First-principles data

Al3Mn2Ni [P4/mmm] by DFT (r2SCAN) => slope of ln(magnetic moment) vs. ln(volume) 1.46, bulk modulus B 102 GPa